First-principles data

W₂V₂BiTbO₁₂ [P2₁], temperature: 300 | r²SCAN+U | share of the heat-carrying phonons' scattering that is by four-phonon collisions at 300 K by the Boltzmann equation in r2SCAN+U: 7.1 % | free path beyond which half of the heat is carried at 300 K by the Boltzmann equation in r2SCAN+U: 41.9 nm
GaBa₂HP₄O₁₄ [P1̄] | DFT-r2SCAN | electrons per atom (filled shells, Ba 5p): 6.0 | band centre from the valence band top (filled shells, Ba 5p): -9.90 eV | electrons per atom (filled shells, Ga 4s): 0.5 | band centre from the valence band top (filled shells, Ga 4s): -7.25 eV | electrons per atom (filled shells, Ga 4p): 0.8 | band centre from the valence band top (filled shells, Ga 4p): -5.23 eV
Au₃SrBa₄ [Cc] | DFT-r2SCAN | electrons per atom (filled shells, Ba 5p): 6.0 | band centre from the Fermi level (filled shells, Ba 5p): -14.49 eV | electrons per atom (filled shells, Au 5d): 9.9 | band centre from the Fermi level (filled shells, Au 5d): -4.80 eV
GaSr₂GeN [P2₁/m], T/K = 300 | DFT-r2SCAN | median speed (heat carriers along the best direction): 1.7 km/s | median lifetime (heat carriers along the best direction): 11 ps
ordered Sn₀.₁₂₅Ge₀.₁₂₅Si₀.₇₅ [P4̄2m] | PET-OMAD-S (machine-learned potential) | lowest optical phonon at the zone centre (negative if imaginary): 72.19 cm⁻¹
Ir3Si [I4/mcm], Li substituting for Si, 1 in 8 | DFT-r2SCAN | lattice constant a: 5.226 Å | lattice constant c: 8.002 Å | mean distance from the doped site to its 8 nearest neighbours: 2.546 Å | change in volume per atom: -0.382 %
Pt₂₄Ca₇LiO₄₈ [Cmmm] | DFT-r2SCAN | formation energy: -1.20 eV/atom
BaAu2O4 [I41/a], Au on Ba's site | r²SCAN with HSE06 band edges (remark: further charges may be stable) | emission width at 300 K (hole capture at charge -1): 0.30 eV
Li₂TlCO₇P [P2₁/m] | DFT-r2SCAN | mean Bader charge (Li): 0.92 e | mean Bader charge (Tl): 1.74 e | mean Bader charge (C): 2.35 e | mean Bader charge (P): 3.87 e | mean Bader charge (O): -1.40 e
InTlCl₆ [C2], -3.6% biaxial strain in (001), no Poisson relaxation | PBEsol+D3(BJ) | theoretical smallest direct gap: 2.658 eV
In₂Au₆La [Immm] | DFT-r2SCAN | states at the Fermi level per eV per atom of its element (La 5d): 0.59 | states at the Fermi level per eV per atom of its element (La 4f): 0.077 | states at the Fermi level per eV per atom of its element (Au 5d): 0.060 | states at the Fermi level per eV per atom of its element (In 5s): 0.074 | states at the Fermi level per eV per atom of its element (In 5p): 0.44
AgAsSe2 [R-3m], electrons | HSE06 with spin–orbit coupling | Seebeck coefficient at 300 K (doping 1e+18 per cm³): -440 μV/K | Seebeck coefficient at 300 K (doping 1e+19 per cm³): -253 μV/K | Seebeck coefficient at 300 K (doping 1e+20 per cm³): -116 μV/K | Seebeck coefficient at 300 K (doping 1e+21 per cm³): -39 μV/K
Al₂SiO₅ glass, carbon atom occupying an oxygen site, mean across sites | DFT-HSE06 (remark: this method missed its lab check; a learned potential made the glass; HSE06 spreads holes too much in silica) | vertical level above valence band (charge -2 to -1): 2.48 eV | vertical level below conduction band (charge -2 to -1): 3.26 eV
PrSF [P4/nmm] | r²SCAN+rVV10 | bulk modulus: 109 GPa
Bi₄GaBa₄ [P4₂/nmc] | r²SCAN+rVV10 | field gradient Vzz (Ba): -3.37 ×10²¹ V/m² | field gradient's asymmetry (Ba): 0.80 | quadrupole coupling size (Ba): 19.2 MHz | highest NQR line (Ba): 10.6 MHz | field gradient Vzz (Ga): 0.61 ×10²¹ V/m² | field gradient's asymmetry (Ga): 0.00
SrTa2O6 [P-31m] | DFT-HSE06 | static dielectric constant: 16.3; vs experiment: SrTa2O6 (phase not stated): static permittivity = 110
Sn₆Zn₃La₂ [Cmcm], Mössbauer hyperfine parameters of 119Sn | DFT-r2SCAN | mean isomer shift against CaSnO3 or SnO2: 2.07 mm/s
AuPtTi₂ [P4/mmm] | DFT-r2SCAN | nearest neighbours (Ti–Pt): 2.77 Å | nearest neighbours (Au–Au): 2.85 Å
OsFeY [Imma] | DFT-r2SCAN | energy above competing phases: -31 meV/atom
Y2NiGeO6 [P21/c] | DFT-HSE06 | sizes of the largest moments within atomic spheres (Ni): 1.71 μB
NbKB₂O₆ [Pmn2₁] | DFT-r2SCAN | field gradient Vzz (K): 1.31 ×10²¹ V/m² | field gradient's asymmetry (K): 0.05 | quadrupole coupling size (K): 1.91 MHz | highest NQR line (K): 0.953 MHz | field gradient Vzz (Nb): -1.69 ×10²¹ V/m² | field gradient's asymmetry (Nb): 0.81
V₃K₅F₁₄ [Cccm] | r²SCAN+U | bulk over shear modulus: 1.78 | longitudinal sound speed: 4.49 km/s | transverse sound speed: 2.54 km/s | mean sound speed: 2.83 km/s | Debye temperature: 339 K | minimum lattice thermal conductivity: 0.86 W/(m K)
Na₈N₆O₂₀ [R3̄] | r²SCAN+rVV10 | net magnetic moment: 0.00 μB/atom
ScPSe₂S₂ [P1̄] | r²SCAN+rVV10 | electron mass within layers: 0.82 m_e | electron density of states mass: 1.7 m_e | effective density of conduction states at 300 K: 5.6e+19 per cm³ | distance to the next conduction band: 0.53 eV | hole mass: 1.3 m_e | hole mass within layers: 1.1 m_e